Simulation summary

[MACE-MPA-0 (machine-learned potential)] Ag2Sb2Se3S3 [Cm, No. 8] (remark: doubtful: the cell and its end members may not have kept one structure): energy relative to the composition-weighted average of AgSbSe3 and AgSbS3 in their Cmcm forms = 9.987 meV per atom